Task: estimate the r²SCAN result for cubic NpIn3 (space group Pm-3m, No. 221).
Answer: orbital-resolved DOS at E_F for Np 6d (eV⁻¹ per Np atom) 0.51, orbital-resolved DOS at E_F for Np 5f (eV⁻¹ per Np atom) 0.66, orbital-resolved DOS at E_F for In 5s (eV⁻¹ per In atom) 0.083 and orbital-resolved DOS at E_F for In 5p (eV⁻¹ per In atom) 0.22

Task: estimate the r²SCAN result for the neutral point defect V(C) in hexagonal Cr2GaC (space group P63/mmc, No. 194) (C-rich).
Answer: formation energy of the unrelaxed defect 1.72 eV and net magnetic moment change Δμ 0.0 μ_B

Task: estimate the r2SCAN, quasi-harmonic to first order result for ReN2 (space group P21/c).
Answer: average linear CTE at 300 K (r2SCAN) 3.3 ×10⁻⁶ K⁻¹, linear thermal expansivity α averaged from 300 K to 1000 K using the r2SCAN meta-GGA 4.6 ×10⁻⁶ K⁻¹, mode-averaged Grüneisen parameter at 300 K calculated with the r²SCAN functional 1.37 and α_V B_T (300 K, r²SCAN) 3.86 MPa/K

Q: What does GGA-PBEsol give for trigonal Cd2SnS3 (space group P-3m1, No. 164)?
A: The G_VRH is 31.00 GPa, the VRH Young's modulus is 81.84 GPa, the C11 is 116.8 GPa, the C12 is 55.47 GPa, the C13 is 57.68 GPa and the C33 is 106.8 GPa.

Q: What does r²SCAN give for trigonal Ga3AlN2As2 (space group P3m1, No. 156) (remark: doubtful: the result may have an error that comes from the set-up or the analysis)?
A: The first-shell ⟨d⟩ at the Ga site is 2.182 Å.

Task: estimate the r²SCAN result for tetragonal YOF.
Answer: effective mass of holes in the a–b plane 1.3 mₑ and hole eff. mass (c direction) 29 mₑ

Q: What does r²SCAN give for CsTlPb (space group Cm)?
A: The DOS at E_F is 0.39 per eV per atom.

Task: estimate the r²SCAN result for tetragonal Cr2Ir3Zn (space group P4/mmm, No. 123).
Answer: average Bader volume of Cr 9.2 Å3, average Bader volume of Ir 17.6 Å3 and average Bader volume of Zn 10.2 Å3

Task: estimate the r²SCAN result for triclinic BaCaZr8(PO4)12 (space group P-1, No. 2).
Answer: Ca quadrupolar coupling constant C_Q (absolute value) 4.64 MHz and highest-frequency Ca NQR line 0.990 MHz

Q: What does r2SCAN shifted to the HSE06 gap give for rhombohedral Sr2Re6S11 (space group R-3c, No. 167)?
A: The long-wavelength refractive index is 3.12, the optical dielectric constant is 9.76, the refractive index at a wavelength of 589 nm is 3.56, the birefringence Δn at long wavelengths is 0.122, the birefringence at 589 nm is 0.251 and the E_onset (direct absorption, α = 1/μm) is 2.27 eV.

Q: What does r²SCAN give for tetragonal Mn6AlSi (space group P4/mmm, No. 123)?
A: The maximum local moment m_max is 3.55 μ_B, the magnetization is 0.35 T, the absolute spin polarisation at the Fermi level is 77 % and the energy of the lowest non-ferromagnetic order relative to the ferromagnetic state is -195 meV per magnetic atom.

Q: What does r2SCAN+rVV10 with HSE06 band edges give for Fm-3m KBr(100) on Fm-3m Mg2Si(110)?
A: The VBO (film relative to the substrate) is -4.11 eV and the CBO (film relative to the substrate) is 0.87 eV.

Task: estimate the HSE result for rhombohedral NiIn2SnO6 (space group R3, No. 146).
Answer: optical dielectric constant 4.20, optical index n 2.05, birefringence 0.046, normal-incidence reflectance below the band gap 0.118 and electronic polarizability 14.6 Å³ per formula unit

Task: estimate the HSE result for Sc2Te3 (space group Fddd).
Answer: theoretical direct band gap 0.60 eV

Q: What does r2SCAN+rVV10 give for a (10-2)-oriented surface of monoclinic C8H8Cu2N8 (space group P21/c, No. 14) (terminated by N (out of CNH), with CH (out of CNH) and H beneath, from the bulk band edges)?
A: The E_vac − E_CBM is 3.23 eV.

Task: estimate the MGGAC result for CeNi (space group Cmcm) (-0.5% uniaxial strain along [010]).
Answer: theoretical energy gap 0.00 eV
Experiment gives unstrained CeNi (Cmcm) a band gap of 0 eV (a metal, no gap).

Q: What does r²SCAN give for WNi3Rh4 (space group Pmma)?
A: The size of the spin moment per nickel atom with spin-orbit interaction included is 0.60 μ_B, the size of the spin moment per rhodium atom with spin-orbit interaction included is 0.27 μ_B and the total m_s (with SOC) is 2.57 μB per formula unit.

Task: estimate the HSE result for orthorhombic RbSrNbO4 (space group P212121, No. 19).
Answer: theoretical direct band gap 5.98 eV

Q: What does r²SCAN give for ScPd2AgGa2 (space group P-3m1)?
A: The formation enthalpy is -0.61 eV/atom.

Task: estimate the r²SCAN result for rhombohedral BaPd6Al12 (space group R-3m, No. 166).
Answer: CIELAB lightness 81, colour parameter a* 0.00, CIELAB b* -1 and chroma C* 1

Q: What does PET-MAD-S 1.6 (machine-learned potential) give for monoclinic Sr2Lu2Cu2Se3S3 (space group Cm, No. 8)?
A: The average volume per atom is 22.4 Å^3/atom.

Q: What does r²SCAN give for the Sc(Hf)–Y(Hf) pair in o-HfO2 (space group Pca21, No. 29) (remark: the host may rearrange around Sc_Hf–Y_Hf(+1); a lower state of Sc_Hf–Y_Hf(+1) may be missing; the host may rearrange around Sc_Hf(+1))?
A: The binding energy E_b (positive = bound) for Sc(Hf)^{+1} + Y(Hf)^{0} -> (Sc(Hf)-Y(Hf))^{+1} is 0.23 eV.

Q: What does r2SCAN+D3(BJ) give for triclinic TiTeSe2S2 (space group P-1, No. 2) (on the lattice of HfTeSe2S2) (remark: without LO-TO splitting)?
A: The highest optical phonon frequency at Γ is 299 cm-1.

Task: estimate the HSE result for tetragonal CaCoNiGe2 (space group I-4m2, No. 119) (-1% biaxial strain in the (001) plane).
Answer: theoretical energy gap 0.00 eV